In₂GaN₂As (Imm2) by r2SCAN meta-GGA => cell volume V 210.0 Å³, number of atoms in the cell 12, volume per atom 17.50 Å³
Mn2AlGa5 (C222) by HISS (remark: doubtful) => cell volume V 265.4 Å³, number of formula units Z 2
HfMoSb₄ (Cm) by DFT-LDA => cell volume V 263.0 Å³, number of atoms in the cell 12, volume per atom 21.92 Å³
Sc₄In₃N₇ (Immm) by DFT (PBEsol) => cell volume V 329.2 Å³, number of atoms in the cell 28, volume per atom 11.76 Å³
beta-AgBiSe₂ by r²SCAN+rVV10 => cell volume V (hexagonal axes) 292.7 Å³, number of atoms in the cell 12
Cu₃VSe₂S₂ (Cmm2) by r2SCAN meta-GGA => cell volume V (16 atoms) 329.0 Å³, volume per atom 20.56 Å³
Cs2Na2PoTe (Imma) by r2SCAN meta-GGA => cell volume V 1009 Å³, number of atoms in the cell 24
Fe₃Pt₃Pd₂Ni₄ (Pmm2) by PET-OMat-S (machine-learned potential) => cell volume V 157.7 Å³, number of formula units Z 1